First-principles data

With DFT-r2SCAN, we obtain for Na2AgHgF8 (#2) a Hg local moment of 0.33 μB.